formula  space group  system  functional  remark  result
delafossite AgRhO2  R-3m  electrons  r²SCAN + spin-orbit coupling  The undoped crystal's own electrons and holes change the coefficient by 10 μV/K or more up to 10¹⁹ per cm³ at 900 K, and the second set's often at heavier doping and lower temperature too. Those values hang on the gap, and on giving electrons and holes the same relaxation time. r2SCAN usually makes a gap too narrow. HSE06 gives these bands a gap of 2.12 eV  Seebeck coefficient at 300 K and a carrier concentration of 1e+18 cm⁻³ -559 uV/K; Seebeck coefficient at 300 K and a carrier concentration of 1e+19 cm⁻³ -362 uV/K; Seebeck coefficient at 300 K and a carrier concentration of 1e+20 cm⁻³ -176 uV/K; Seebeck coefficient at 300 K and a carrier concentration of 1e+21 cm⁻³ -52 uV/K
ZnBeTe2  Pmn21  n-type carriers  HSE06 + spin-orbit coupling  -  Seebeck coefficient at 300 K and a carrier concentration of 1e+18 cm⁻³ -432 uV/K; Seebeck coefficient at 300 K and a carrier concentration of 1e+19 cm⁻³ -240 uV/K; Seebeck coefficient at 300 K and a carrier concentration of 1e+20 cm⁻³ -108 uV/K; Seebeck coefficient at 300 K and a carrier concentration of 1e+21 cm⁻³ -46 uV/K
half-Heusler YPdBi  F-43m  p-type carriers  r²SCAN + spin-orbit coupling  The undoped crystal's own electrons and holes change the coefficient by 10 μV/K or more up to 10¹⁹ per cm³ at 300 K, up to 10²⁰ at 600 K and up to 10²⁰ at 900 K, and the second set's often at heavier doping and lower temperature too. Those values, of which some even have their sign reversed, hang on the gap, and on giving electrons and holes the same relaxation time. HSE06 gives these bands a gap of 0.12 eV  Seebeck coefficient at 300 K and a carrier concentration of 1e+18 cm⁻³ 32 uV/K; Seebeck coefficient at 300 K and a carrier concentration of 1e+19 cm⁻³ 109 uV/K; Seebeck coefficient at 300 K and a carrier concentration of 1e+20 cm⁻³ 60 uV/K
NdVO4  I41/amd  electrons  hybrid DFT (HSE06)  -  Seebeck coefficient at 300 K and a carrier concentration of 1e+18 cm⁻³ -500 uV/K; Seebeck coefficient at 300 K and a carrier concentration of 1e+19 cm⁻³ -304 uV/K; Seebeck coefficient at 300 K and a carrier concentration of 1e+20 cm⁻³ -128 uV/K; Seebeck coefficient at 300 K and a carrier concentration of 1e+21 cm⁻³ -33 uV/K
delafossite CuInO2  -  p-type carriers  r²SCAN + spin-orbit coupling  The undoped crystal's own electrons and holes change the coefficient by 10 μV/K or more up to 10¹⁹ per cm³ at 600 K and up to 10²⁰ at 900 K, and the second set's often at heavier doping and lower temperature too. Those values, of which some even have their sign reversed, hang on the gap, and on giving electrons and holes the same relaxation time. r2SCAN usually makes a gap too narrow. HSE06 gives these bands a gap of 1.68 eV  Seebeck coefficient at 300 K and a carrier concentration of 1e+18 cm⁻³ 804 uV/K; Seebeck coefficient at 300 K and a carrier concentration of 1e+19 cm⁻³ 606 uV/K; Seebeck coefficient at 300 K and a carrier concentration of 1e+20 cm⁻³ 408 uV/K; Seebeck coefficient at 300 K and a carrier concentration of 1e+21 cm⁻³ 211 uV/K
CuMg2InS4  I-42m  n-type carriers  HSE06 + spin-orbit coupling  -  Seebeck coefficient at 300 K and a carrier concentration of 1e+18 cm⁻³ -310 uV/K; Seebeck coefficient at 300 K and a carrier concentration of 1e+19 cm⁻³ -134 uV/K; Seebeck coefficient at 300 K and a carrier concentration of 1e+20 cm⁻³ -36 uV/K
CaIr2B2  Fddd  p-type carriers  r²SCAN + spin-orbit coupling  The undoped crystal's own electrons and holes change the coefficient by 10 μV/K or more up to 10²¹ per cm³ at 300 K, up to 10²¹ at 600 K and up to 10²¹ at 900 K, and the second set's often at heavier doping and lower temperature too. Those values hang on the overlap, and on giving electrons and holes the same relaxation time. r2SCAN can close a real gap. HSE06 gives these bands no gap  Seebeck coefficient at 300 K and a carrier concentration of 1e+18 cm⁻³ 11 uV/K; Seebeck coefficient at 300 K and a carrier concentration of 1e+19 cm⁻³ 11 uV/K; Seebeck coefficient at 300 K and a carrier concentration of 1e+20 cm⁻³ 11 uV/K; Seebeck coefficient at 300 K and a carrier concentration of 1e+21 cm⁻³ 16 uV/K
KAuF6  R-3m  holes  r²SCAN + spin-orbit coupling  The holes are so heavy that they may hop rather than move in bands, which the calculation assumes  Seebeck coefficient at 300 K and a carrier concentration of 1e+18 cm⁻³ 825 uV/K; Seebeck coefficient at 300 K and a carrier concentration of 1e+19 cm⁻³ 627 uV/K; Seebeck coefficient at 300 K and a carrier concentration of 1e+20 cm⁻³ 428 uV/K; Seebeck coefficient at 300 K and a carrier concentration of 1e+21 cm⁻³ 227 uV/K